Simulation summary

CdMgTe₂ (Pmn2₁) was studied in r2SCAN meta-GGA, where its Frohlich mass (hole) equals 0.67 m_e and its Frohlich mass (electron) equals 0.17 m_e.
Within r2SCAN meta-GGA, Ag2O3 (Fdd2) is found to have a Frohlich mass (hole) of 3.4 m_e and a Frohlich mass (electron) of 0.92 m_e.